ZnAu3 in Pm-3m, #221 by r2SCAN -> volume of the conventional unit cell (Z = 1) 66.91 Å³
La3Pd5Si in Imma by r2SCAN -> volume of the conventional unit cell (Z = 4) 758.5 Å³